Calculated properties

[PBE+U] MnVO3 [Cc]: conventional cell volume (Z = 4) = 215.4 Å³
[GGA-PBEsol] Nb2TaGeO8 [Pmm2]: cell volume (12 atoms) = 126.0 Å³
[PBE+D4] potassium mercury bromide KHgBr3 [R-3c]: volume of the unit cell (hexagonal axes, 30 atoms) = 981.5 Å³, volume per atom = 32.72 Å³
[r2SCAN meta-GGA] ScAsTe [P4/nmm]: unit cell volume = 134.2 Å³, number of formula units Z = 2
[MACE-MPA-0 (machine-learned potential)] UGeO4 [I41/a]: unit cell volume = 293.8 Å³, number of atoms in the cell = 24
[MS-B86bl] Ru-Pd-Zn compound RuPdZn2 [P4/mmm]: unit cell volume = 54.25 Å³, number of atoms in the cell = 4
[vdW-DF3-opt2] B2 YAg: cell volume V (2 atoms) = 46.80 Å³
[r2SCAN meta-GGA] BiNbO4 [P63]: cell volume = 221.6 Å³, number of atoms in the cell = 12, volume per atom = 18.47 Å³